Q: What does PBEsol give for Fe4CoGa [Cm] (remark: doubtful: the cell and its end members may not have kept one structure)?
A: The mixing energy relative to Co5Ga and Fe5Ga in the C2/m structure is -7.937 meV per atom.